Simulation summary

[r²SCAN] F1 Gd1 O1 (space group R3̄m, No. 166), (101̄1)-oriented surface, F-terminated, with Gd beneath, from the bulk band edges: surface ionization energy = 7.3 eV